First-principles data

melt-quenched amorphous Se-Ge-Si (14 at.% Ge and 11 at.% Si, balance Se) by r²SCAN+D3 (remark: a learned potential made the glass) → ΔE<sub>f</sub> -0.201 eV per atom
melt-quenched amorphous S-Te-Ge-Si (20.1 at.% Te, 20 at.% Ge and 19 at.% Si, balance S) by r²SCAN+D3 (remark: a learned potential made the glass) → ΔE<sub>f</sub> -0.321 eV per atom